First-principles data

Task: estimate the r2SCAN+rVV10 result for ScZr₂Po₄Te₂ (No. 12).
Answer: volume of the conventional unit cell 580.0 Å³ and number of formula units Z 2